Calculated properties

crystal	symmetry	functional	electron density of states mass [m_e]	effective density of conduction states at 300 K [per cm³]	distance to the next conduction band [eV]	hole mass [m_e]	hole density of states mass [m_e]	effective density of valence states at 300 K [per cm³]
H₂S	I4₁/acd	r²SCAN+rVV10	0.72	1.5e+19	0.53	4.7	7.9	5.5e+20